Pt2VAl (space group P4/mmm)
functional: DFT (r2SCAN)
wavelength (dip in reflectance): 720 nm
reflectance (dip in reflectance): 51 %

tetragonal CuO6Sr2Te (space group I4/m)
functional: derived from displacements and Berry phases for the dielectric response (r²SCAN+U)
lowest polar vibration: 143 cm⁻¹

BaIn2Sn2 (space group I4/mmm)
functional: DFT (r2SCAN)
volume: 32.0 Å³ per atom

tetragonal Mg8Rh4Sr (space group I4/mmm)
functional: DFT (r2SCAN)
reflectance (450 nm): 47 %
reflectance (550 nm): 55 %
reflectance (633 nm): 57 %
reflectance (650 nm): 57 %

tetragonal Ir2Si2Sr (space group I4/mmm), NM calculation
functional: DFT (r2SCAN)
density: 9.83 g/cm³
cohesive energy: 6.03 eV/atom
states at Fermi level: 0.24 per eV per atom

tetragonal Cu2MoPt9 (space group P4/mmm)
functional: DFT (r2SCAN)
elastic constant (C11): 347 GPa
elastic constant (C12): 213 GPa
elastic constant (C13): 214 GPa
elastic constant (C33): 345 GPa
elastic constant (C44): 109 GPa
elastic constant (C66): 116 GPa

trigonal H2O6P2Zr (space group P-3m1)
functional: r²SCANh
calculated smallest direct gap: 5.899 eV

trigonal Cu2MgPd3 (space group P-3m1)
functional: DFT (r2SCAN)
density of states within about 0.4 eV of the Fermi level: 0.225 states/eV per atom